{"compound": "CoRuZnSn", "space_group": "F-43m", "method": "r2SCAN", "mean field temperature [K]": 425, "Curie Weiss temperature [K]": -419, "magnon bandwidth [meV]": 330, "fastest magnon speed [km/s]": 180}
{"compound": "Ti2Ge3C5", "space_group": "R3m", "method": "r2SCAN", "lowest optical phonon at the zone centre (negative if imaginary) [cm⁻¹]": 87.33, "mean lattice thermal conductivity at 300 K [W/(m K)]": 92.52, "lattice thermal conductivity across the c axis at 300 K [W/(m K)]": 117.3, "mean lattice thermal conductivity at 300 K with a single isotope of each element [W/(m K)]": 150.1}
{"compound": "PbSc2Se4", "space_group": "Pnma", "experimental value": "PbSc2Se4 (orthorhombic): density = 5.9808 g/cm³ (calculated from lattice parameters, X-ray diffraction)", "method": "r2SCAN+rVV10", "energy above hull [meV/atom]": 5, "cohesive energy [eV/atom]": 4.79, "density [g/cm³]": 5.97, "formation energy with spin-orbit coupling [eV/atom]": -1.561}
{"compound": "Lu2Ir3B6", "space_group": "Cmmm", "method": "r2SCAN", "computed band gap [eV]": 0.0}
{"compound": "Co5Cu3", "space_group": "Pmm2", "method": "PET-OMat-S (machine-learned potential)", "shear modulus (Hill average) [GPa]": 66.94, "Young's modulus (Hill average) [GPa]": 178.1, "Poisson's ratio (Hill average)": 0.330, "longitudinal speed of sound in a polycrystal [km/s]": 5.429, "transverse speed of sound in a polycrystal [km/s]": 2.733, "elastic Debye temperature [K]": 407.3}
{"compound": "CsAuCl2", "space_group": "P6_3/mmc", "method": "r2SCAN", "r2SCAN gap without the coupling [eV]": 4.03}
{"compound": "CaLaIn4", "space_group": "Imm2", "system": "-3% uniaxial strain parallel to [100]", "method": "r2SCAN", "lowest optical phonon at the zone centre (negative if imaginary) [cm⁻¹]": 32.97}
{"compound": "LiNiTiO4", "space_group": "Imma", "system": "temperature: 300", "method": "r2SCAN+U", "remark": "without scattering by spins", "lattice thermal conductivity in its best direction at 300 K by the Boltzmann equation in r2SCAN+U [W/(m K)]": 9.82, "mean lattice thermal conductivity with one isotope of each element at 300 K by the Boltzmann equation in r2SCAN+U [W/(m K)]": 6.99, "lattice thermal conductivity along a at 300 K by the Boltzmann equation in r2SCAN+U [W/(m K)]": 6.70, "lattice thermal conductivity along b at 300 K by the Boltzmann equation in r2SCAN+U [W/(m K)]": 9.82, "lattice thermal conductivity along c at 300 K by the Boltzmann equation in r2SCAN+U [W/(m K)]": 4.25}
{"compound": "Na2CaFeCl6", "space_group": "P1", "method": "HSE06", "computed least direct gap [eV]": 4.02}
{"compound": "NH4MnAs3S6", "space_group": "R3", "method": "r2SCAN", "energy above hull [meV/atom]": 0.0, "cohesive energy [eV/atom]": 3.30, "density [g/cm³]": 2.96}
{"compound": "LiSc2I6", "space_group": "P-1", "method": "r2SCAN+rVV10", "exfoliation energy [meV/Å²]": 12.3, "exfoliation energy [meV/atom]": 61, "exfoliation energy from a better stacking [meV/Å²]": 12.7}
{"compound": "Bi2MgFeO6", "space_group": "R3", "method": "r2SCAN+U", "bulk over shear modulus": 1.95, "longitudinal sound speed [km/s]": 5.00, "transverse sound speed [km/s]": 2.76, "mean sound speed [km/s]": 3.07, "Debye temperature [K]": 394, "minimum lattice thermal conductivity [W/(m K)]": 1.1}
{"compound": "KAlBr4 (potassium tetrabromoaluminate)", "space_group": "Pnna", "method": "r2SCAN+rVV10", "vibrational free energy (50 K) [meV/atom]": 24, "vibrational free energy (100 K) [meV/atom]": 16, "vibrational free energy (200 K) [meV/atom]": -14, "vibrational free energy (298 K) [meV/atom]": -55, "vibrational free energy (600 K) [meV/atom]": -222, "vibrational free energy (1000 K) [meV/atom]": -504}
{"compound": "GdSc0.625Ga0.375O3", "space_group": "Pnma", "system": "randomly mixed alloy", "method": "r2SCAN", "mixing energy [meV/atom]": 6.8, "interaction parameter [eV per shared site]": 0.145, "net spin moment [μB/atom]": 0.00, "density [g/cm³]": 7.16, "volume above Vegard's law [%]": 0.1}
{"compound": "GdZnGa", "space_group": "P63/mmc", "system": "(10-12) surface, ending in ZnGa over 2 Gd", "method": "r2SCAN", "work function [eV]": 3.6}
{"compound": "Ba2CdZnSb2F2", "space_group": "P-4m2", "method": "r2SCAN+rVV10", "energy of formation [eV per atom]": -2.0}
{"compound": "Ag2CuSiS4", "space_group": "I-4", "method": "r2SCAN", "net moment [μB per atom]": 0.1}
{"compound": "La3PdO6", "space_group": "R-3", "method": "r2SCAN", "largest spin moment within a sphere [μB]": 1.11}
{"compound": "Y4C5", "space_group": "Pbam", "system": "C-site Ge (site 3 of 3), on 1 of 20 sublattice sites", "method": "HSEsol", "density of states within about 0.4 eV of the Fermi level [states/eV per atom]": 0.232}
{"compound": "TbPtSn", "space_group": "P-62m", "method": "r2SCAN", "reflectance (450 nm) [%]": 42, "reflectance (550 nm) [%]": 50, "reflectance (633 nm) [%]": 54, "reflectance (650 nm) [%]": 55}
{"compound": "Ta2RuCN2", "space_group": "Pm", "method": "r2SCAN", "volume [Å³ per atom]": 11}
{"compound": "hexagonal diiron phosphide", "method": "r2SCAN+D4", "elastic constant C33 [GPa]": 351, "elastic constant C44 [GPa]": 132, "elastic constant C66 [GPa]": 118}
{"compound": "Ba2PbTe3", "space_group": "P-3m1", "system": "-1% equibiaxial strain in (0001)", "method": "HSE06", "computed band gap [eV]": 2.4}
{"compound": "ScZrMo4", "space_group": "F-43m", "method": "PBEsol", "Drude plasma energy (mean over directions) [eV]": 4.970, "resistivity times mean free path, ρλ (mean over directions) [10⁻¹⁶ Ω m²]": 10.39, "Poisson's ratio (Hill average)": 0.351, "longitudinal speed of sound in a polycrystal [km/s]": 5.765, "transverse speed of sound in a polycrystal [km/s]": 2.760, "elastic Debye temperature [K]": 354.6}